In2Pd4Sr3 [C2/m, no. 12] by r2SCAN meta-GGA (remark: metallic, and in good metals electrons carry most of the heat) => bulk modulus divided by modulus of rigidity 2.67, compressional wave velocity 3.59 km/s, shear sound velocity 1.79 km/s, Debye sound velocity vD 2.01 km/s, T_Debye 205 K, lower limit of lattice thermal conductivity 0.47 W m-1 K-1
V4Rh16Zn19Ge [Pm] by r2SCAN meta-GGA => mass density 9.80 g/cc, energy above the convex hull of competing phases 49 meV per atom, crystal binding energy relative to isolated atoms 3.87 eV per atom, N(EF) 0.33 per eV per atom
CuRhLaCa [Amm2, no. 38] by r2SCAN meta-GGA => La quadrupolar coupling constant CQ (absolute value) 14.5 MHz, highest pure quadrupole resonance frequency of lanthanum 3.10 MHz, rhodium electric field gradient (Vzz) -7.00 ×10²¹ V/m², asymmetry parameter η of the Rh EFG tensor 0.76, copper electric field gradient (Vzz) 4.13 ×10²¹ V/m², asymmetry parameter η of the Cu EFG tensor 0.93
In8As7Sb [P-4m2, no. 115], (001) in-plane biaxial strain of +1.2% by DFT (PBEsol) => E_strain 1.505 meV per atom, average in-plane stress (tensile positive) 0.739 GPa
Ti5N2 [C2/c, no. 15] by r2SCAN meta-GGA => 3d orbital population per Ti atom (occupied states) 2.8, barycentre of the filled part of the Ti 3d band referenced to the Fermi energy -1.69 eV, 2p orbital population per N atom (occupied states) 4.2, barycentre of the filled part of the N 2p band referenced to the Fermi energy -5.18 eV
In2Bi2SrO7 [R32, no. 155] by DFT (PBEsol) => lowest zone-center optical phonon frequency (negative if imaginary) -98.53 cm-1, direction-averaged optical dielectric constant 4.022, polarization-averaged long-wavelength refractive index 2.006, ne − no -0.168
ZnNi2Mg [P4/mmm, no. 123] by r2SCAN meta-GGA => magnesium electric field gradient (Vzz) -0.61 ×10²¹ V/m², asymmetry parameter η of the Mg EFG tensor 0.00, Mg quadrupolar coupling constant CQ (absolute value) 2.96 MHz, highest pure quadrupole resonance frequency of magnesium 0.888 MHz, nickel electric field gradient (Vzz) 1.94 ×10²¹ V/m², asymmetry parameter η of the Ni EFG tensor 0.67
AlLaTeSe [Pm, no. 6], superlattice with 1/1 periodicity by TPSSh => calculated electronic band gap 0.8 eV
Cu2CsBr3 [Cmcm, no. 63], hole transport by r²SCAN + spin-orbit coupling => Seebeck coefficient at 900 K and a carrier concentration of 1e+18 cm⁻³ 745 uV/K, Seebeck coefficient at 900 K and a carrier concentration of 1e+19 cm⁻³ 547 uV/K, Seebeck coefficient at 900 K and a carrier concentration of 1e+20 cm⁻³ 349 uV/K, Seebeck coefficient at 900 K and a carrier concentration of 1e+21 cm⁻³ 156 uV/K
pyrite-type NiSe2 [Pa-3] by OFR2 => P-wave velocity 4.87 km/s, transverse sound velocity vt 2.52 km/s, T_Debye 328 K; vs experiment: Debye temperature = 297 K (calorimetric, near 0 K, from T^3 law)
Bi2Ca2Sr2O [I4/mmm, no. 139] by HSE06 + spin-orbit coupling => thermoelectric power of the undoped crystal at 600 K with density-of-states scattering -245 uV/K, thermoelectric power of the undoped crystal at 900 K with density-of-states scattering -191 uV/K
ZnCo4V3 [P4/mmm, no. 123] by r2SCAN meta-GGA => absorption cross section per particle volume (C_abs/V) for a small sphere immersed in water, 400 to 700 nm 7.8 μm²/μm³, absorption cross section per particle volume (C_abs/V) for a small sphere immersed in water, 700 to 1350 nm 2.8 μm²/μm³
In2Ag3Y [C2/m, no. 12] by r2SCAN meta-GGA => Y-4d N(EF) per eV per Y atom 0.88, Ag-4d N(EF) per eV per Ag atom 0.053, In-5s N(EF) per eV per In atom 0.059, In-5p N(EF) per eV per In atom 0.44
Mo2O2(PO4)(P2O7) [Cc] by r²SCAN+U => average volume of molybdenum atoms by Bader partitioning 9.3 Å3, average volume of phosphorus atoms by Bader partitioning 2.8 Å3, average volume of oxygen atoms by Bader partitioning 16.2 Å3
Au2CaO4 [I41/a, no. 88] by r2SCAN meta-GGA => highest infrared-active longitudinal optical mode frequency 675 cm-1
Al12Ag7Sr2 [P-6, no. 174] by r2SCAN meta-GGA => real part of the dielectric function at 633 nm -6.3, Im(ε) at 633 nm 30